DFT results

- MgPt3(SO4)6 (R3): r2SCAN meta-GGA Pugh ratio (K/G) 1.65, longitudinal acoustic velocity 4.53 km/s, shear-wave speed c_s 2.62 km/s, average sound velocity 2.91 km/s, θ_D 369 K, κ_ph,min 0.99 W/(m·K)
- V4Cr2Ge3C3 (C2/c): r2SCAN meta-GGA largest sphere-integrated spin magnetic moment 1.73 μ_B, energy of the lowest competing magnetic order relative to the lowest altermagnetic order -110 meV per magnetic atom